{"compound": "Ta₂NiS₄", "space_group": "P3̄m1, trigonal", "method": "hybrid DFT (HSE06)", "computed band gap [eV]": 0.00}
{"compound": "Tl₂Ca₂O₅", "space_group": "Cmc2₁, orthorhombic", "method": "r²SCAN shifted to the HSE06 gap", "refractive index at long wavelengths": 2.19, "electronic permittivity": 4.78, "refractive index at 589 nm": 2.31, "birefringence at long wavelengths": 0.116, "birefringence at 589 nm": 0.138, "onset of direct absorption at 1 per μm [eV]": 2.73}